Calculated properties

Calculations on InSbO₂ (space group R-3m) with r²SCAN+D3(BJ) yield a unit cell volume (hexagonal axes, 12 atoms) of 190.2 Å³ and a volume per atom of 15.85 Å³.
With r²SCAN, we obtain for SrIrPdGaSn (space group P4/nmm) a unit cell volume of 209.5 Å³, a number of atoms in the cell of 10 and a volume per atom of 20.95 Å³.
Calculations on Rb3SbS4 (space group I-43m) with r²SCAN yield a unit cell volume (16 atoms) of 524.3 Å³.
With GGA-PBEsol, we obtain for Ta₃B₂ (space group P4/mbm) a unit cell volume (10 atoms) of 123.8 Å³.
Calculations on Ag₄ScSn₃Te₈ (space group R-3m) with r²SCAN yield a unit cell volume (hexagonal axes, Z = 3) of 1326 Å³ and a volume per atom of 27.63 Å³.
With r²SCAN, we obtain for Hf₂Pt₃Ru₃ (space group Pmmm) a unit cell volume (Z = 1) of 123.7 Å³.
Calculations on Rb₅Mn₂FeO₆ (space group I-42d) with PBE+U yield a unit cell volume of 1188 Å³, a number of atoms in the cell of 56 and a volume per atom of 21.22 Å³.
Calculations on Sr₂Ag₆Sn (space group P-3m1) with GGA-PBEsol yield a unit cell volume of 199.7 Å³ and a number of formula units Z of 1.
With HSE06+D3, we obtain for Zn₃Ga₈O₃N₈HF (space group Cmc2₁) a unit cell volume of 1076 Å³ and a number of atoms in the cell of 96.
With r²SCAN, we obtain for LiBa₂AgBi₂ (space group P-6m2) a unit cell volume (6 atoms) of 200.6 Å³.
With HSE06+D3, we obtain for MgCr₂Te₄ (space group Fd-3m) a unit cell volume (Z = 8) of 1474 Å³.
Calculations on AgNiSbXeF11 (space group C2/c) with r²SCAN yield a unit cell volume (60 atoms) of 908.4 Å³ and a volume per atom of 15.14 Å³.
Calculations on Ni₃PSn₂Cl (space group R3m) with GGA-PBE yield a unit cell volume (hexagonal axes, Z = 3) of 356.3 Å³.
With PET-MAD-S 1.6 (machine-learned potential), we obtain for Na₅AuCl₄ (space group C2/m) a unit cell volume (Z = 2) of 455.8 Å³ and a volume per atom of 22.79 Å³.
Calculations on Ca₂RuCuO₆ (space group R3) with r²SCAN (remark: doubtful) yield a unit cell volume (hexagonal axes, 30 atoms) of 338.2 Å³ and a volume per atom of 11.27 Å³.
With GGA-PBEsol, we obtain for ordered Hf₀.₂₅Ti₀.₇₅O₂ (space group Immm) a unit cell volume (24 atoms) of 260.3 Å³.
With r²SCAN, we obtain for TiVC (space group R3m) a unit cell volume (hexagonal axes, 9 atoms) of 108.2 Å³ and a volume per atom of 12.02 Å³.
With mBEEF, we obtain for Zr2AuZn (space group P4/mmm) a unit cell volume of 75.07 Å³, a number of formula units Z of 1 and a volume per atom of 18.77 Å³.
With GGA-PBEsol, we obtain for Ca₃Mn₂O₅ (space group Immm) a unit cell volume (20 atoms) of 240.0 Å³.
Calculations on Co₂Ge (space group Pnma) with PET-OMat-S (machine-learned potential) yield a unit cell volume of 139.0 Å³ and a number of formula units Z of 4.
With r²SCAN, we obtain for ThMgAu2 (space group Fm-3m) a unit cell volume of 358.7 Å³, a number of atoms in the cell of 16 and a volume per atom of 22.42 Å³.
Calculations on CsCl-type MgLa with r²SCAN yield a unit cell volume (2 atoms) of 62.72 Å³.
With r²SCAN, we obtain for AlRuO₄ (space group P-42₁m) a unit cell volume (12 atoms) of 117.4 Å³ and a volume per atom of 9.780 Å³.
With GGA-PBEsol, we obtain for Nb₂WRuO₈ (space group Pmmm) a unit cell volume of 134.1 Å³, a number of atoms in the cell of 12 and a volume per atom of 11.18 Å³.